Simulation summary

| Compound | Space group | Method | Remark | Result |
|---|---|---|---|---|
| Ga1 Sb3 Ti2 | P-4m2 | r2SCAN | - | cell volume 121.7 Å³; number of formula units Z 1 |
| As1 Ga4 P1 Sb2 | P-4m2 | SevenNet-l3i5 (machine-learned potential) | - | unit-cell volume (8 atoms) 205.6 Å³; volume per atom 25.70 Å³ |
| Cu1 Ga1 Ni1 S3 | C222_1 | r2SCAN | - | unit cell volume 433.9 Å³; number of formula units Z 4; volume per atom 18.08 Å³ |
| Co1 Pd1 | P6_3/mmc | r2SCAN | - | unit cell volume 52.47 Å³; number of formula units Z 2 |
| Al1 Fe2 Hf1 | Fm-3m | PET-OMat-S (machine-learned potential) | - | unit cell volume 216.6 Å³; number of formula units Z 4; volume per atom 13.54 Å³ |
| Hg1 S4 Tl2 | I-4 | r²SCAN+rVV10 | - | unit-cell volume (14 atoms) 366.4 Å³; volume per atom 26.17 Å³ |
| V5TaSiC3 | P3m1 | LDA | - | volume of the conventional unit cell 113.9 Å³; number of formula units Z 1 |
| NiBe | Pm-3m | PBE | - | unit cell volume (2 atoms) 17.80 Å³; volume per atom 8.900 Å³ |
| KLaHf2O6 | P4/mmm | PBEsol | - | volume of the unit cell (Z = 1) 135.8 Å³ |
| Ag1 Au1 Bi2 In2 | F222 | MS0 | - | unit cell volume (24 atoms) 576.3 Å³ |
| Hf5 Mo1 Ni4 | P4/mmm | HSE06 | - | unit cell volume 164.7 Å³; number of atoms in the cell 10 |
| Cu2 Sc1 Y1 | Fm-3m | r2SCAN | - | unit cell volume (Z = 4) 302.4 Å³ |
| As6 Ga7 P1 | R3 | PBEsol | - | unit cell volume (hexagonal axes, Z = 3) 935.0 Å³ |
| As2 Ni2 S3 Se3 | R3 | rev-vdW-DF2 | doubtful: the cell's symmetry or starting geometry may have kept it from a lower structure | conventional cell volume (hexagonal axes, 30 atoms) 582.2 Å³ |
| cubic Li3Sb | - | PBEsol | - | cell volume V 273.5 Å³; number of atoms in the cell 16; volume per atom 17.09 Å³ |
| Ca1 Hf1 N2 | I4_1/amd | PBEsol | - | cell volume V 202.0 Å³; number of formula units Z 4; volume per atom 12.63 Å³ |
| ferroelectric LiTaO3 | R3c | HSE06 | - | conventional cell volume (hexagonal axes, Z = 6) 315.0 Å³ |
| Cu2 K2 Ni1 O4 | C2/m | r2SCAN | - | unit cell volume (18 atoms) 285.3 Å³; volume per atom 15.85 Å³ |
| Fe4 Hf3 Zr1 | P4/mmm | SevenNet-0 (machine-learned potential) | - | unit-cell volume 126.2 Å³; number of atoms in the cell 8; volume per atom 15.77 Å³ |
| LaAgSeS | P3m1 | r2SCAN | - | cell volume 327.6 Å³; number of atoms in the cell 12 |
| BaAc2Pd3 | Cmcm | r²SCAN+rVV10 | - | cell volume 684.5 Å³; number of formula units Z 4 |
| Co1 Fe4 Mn3 | P4/mmm | PET-OMat-S (machine-learned potential) | - | volume of the conventional unit cell 88.39 Å³; number of formula units Z 1 |
| Pt | I4/mmm | PBEsol | - | cell volume (2 atoms) 30.35 Å³; volume per atom 15.18 Å³ |
| Bi2 S5 Sn1 | P2_1/m | r2SCAN | - | volume of the conventional unit cell (Z = 8) 1658 Å³ |